Computed values

C6H6IN (space group P32) by r2SCAN+rVV10 => bulk modulus B$_{0}$ 11 GPa
Zr$_{3}$Sc$_{3}$Ru$_{2}$Au$_{4}$ (space group I4/mmm) by PBEsol => bulk modulus B$_{0}$ 147 GPa
Zr$_{3}$Al$_{3}$C$_{5}$ (space group P6$_{3}$/mmc) by r²SCAN => bulk modulus B$_{0}$ 206 GPa; vs experimental value: bulk modulus 202 GPa (ceramic)
Ir4Sb3AsTe4 (space group Cm) by r²SCAN => bulk modulus B$_{0}$ 130 GPa
Ag$_{2}$SbS$_{3}$ (space group Imm2) by r2SCAN+rVV10 => bulk modulus B$_{0}$ 33 GPa
TaCu$_{3}$ (space group Fm$\bar{3}$m) by r²SCAN => bulk modulus B$_{0}$ 194 GPa
TiTa2C2 (space group Immm) by SevenNet-0 (machine-learned potential) => bulk modulus B$_{0}$ 222 GPa
tavorite LiFe(SO$_{4}$)F by r2SCAN+U => bulk modulus B$_{0}$ 61 GPa